First-principles data

Crystal; Space group; Theory; Remark; Total magnetic moment per formula unit [μ_B]
Co4InGa; P-6m2; DFT-LDA; "doubtful; another spin order may be lower"; 3.75
Cu2ZnGeTe2S2; Pmn21; r2SCAN meta-GGA; -; 0.00
LiAl5S8; P4332; r2SCAN meta-GGA; -; 0.00
TlBi11O6F24; P1; r2SCAN+rVV10; -; 0.00
Li2MnAlH6; Fm-3m; r2SCAN meta-GGA; -; 0.00
V5Se6; P-31m; r2SCAN+rVV10; -; 0.00
Ba3Hf4Ta4O21; P3c1; r2SCAN meta-GGA; -; 0.00
Sc2OsZn; Fm-3m; r2SCAN+rVV10; -; 0.00
YPt2Si2; C2/m; DFT (PBEsol); -; 0.00
LiAuS; Fddd; r2SCAN+rVV10; -; 0.00
Ba2CuFe2O5; Immm; r2SCAN meta-GGA; -; 0.00
Cu8TiTe4I4; F-43m; DFT (PBEsol); -; 0.00
NiTa2Br12; P-1; DFT (PBEsol); another spin order may be lower; 2.00
KNdTe2; R-3m; r2SCAN+rVV10; 4f moments left out; 0.00
Ba2HfMoO6; I4/mmm; r2SCAN+U; -; 0.00
NaSH·H2O; Cc; r2SCAN meta-GGA; -; 0.00